{"compound": "NaLiCu2F8", "space_group": "No. 97", "method": "r2SCAN + SOC", "Eg (r2SCAN+SOC) [eV]": 1.66}
{"compound": "K12Ga5Ge7H41(210) slab", "space_group": "No. 6", "method": "r2SCAN", "surface energy per unit area [J m⁻²]": 0.15}
{"compound": "NbCo2Pt", "space_group": "No. 225", "method": "PBEsol", "N(E) within ~0.2 eV of EF [states/eV per atom]": 1.352, "mean magnitude of the group velocity on the Fermi surface [10⁵ m/s]": 2.143, "spin polarization P close to the Fermi level [%]": -58.27, "largest on-site spin moment [μ_B]": 0.535}
{"compound": "Hg2SiTe4", "space_group": "No. 121", "system": "neutral Si vacancy (V_{Si}), 35-atom supercell, elemental reference states", "method": "PBEsol", "formation energy [eV]": 2.45}